DFT results

r2SCAN+rVV10 predicts that Na2Y3AgSe6 (C2/m) has a valence-band separation Ev1 − Ev2 of 0.00 eV.
DFT (r2SCAN) predicts that Ba₃O₉Sn₂Ti (P-3m1) has a valence-band separation Ev1 − Ev2 of 0.00 eV.
DFT (r2SCAN) gives O₈SnSrV₂ (C2/c) a valence-band separation Ev1 − Ev2 of 0.00 eV.
DFT (r2SCAN) predicts that Ca₂H₂SnSr (Cmcm) has a valence-band separation Ev1 − Ev2 of 0.16 eV.
r2SCAN+rVV10 gives HI₂Tm (R3m) a valence-band separation Ev1 − Ev2 of 0.36 eV.
r2SCAN+rVV10 gives AsS₄SrTl (P2₁/m) a valence-band separation Ev1 − Ev2 of 0.00 eV.
r2SCAN+rVV10 gives Cl₇Hg₂Rb₃ (I4/mmm) a valence-band separation Ev1 − Ev2 of 0.00 eV.
DFT (r2SCAN) gives B₅O₁₀Rb₃Zn (P2₁/c) a valence-band separation Ev1 − Ev2 of 0.00 eV.
r2SCAN+rVV10 predicts that ZnIn2TeSe3 (P1) has a valence-band separation Ev1 − Ev2 of 0.18 eV.
DFT (r2SCAN) predicts that Ag2ZnAlF7 (Imma) has a valence-band separation Ev1 − Ev2 of 0.00 eV.
DFT (r2SCAN) predicts that AuInO2 (P63/mmc) has a valence-band separation Ev1 − Ev2 of 0.00 eV.
r2SCAN+rVV10 gives Br₄Cs₅F (I4) a valence-band separation Ev1 − Ev2 of 0.00 eV.
DFT (r2SCAN) predicts that CaO₆PdSe (P312) has a valence-band separation Ev1 − Ev2 of 0.03 eV.
r2SCAN+rVV10 gives Cs₄SSe (P4/mmm) a valence-band separation Ev1 − Ev2 of 0.00 eV.
r2SCAN+rVV10 gives Cl₄Fr₂Te (I4/mmm) a valence-band separation Ev1 − Ev2 of 1.19 eV.
r2SCAN+rVV10 predicts that K3AlBi2 (Ibam) has a valence-band separation Ev1 − Ev2 of 0.04 eV.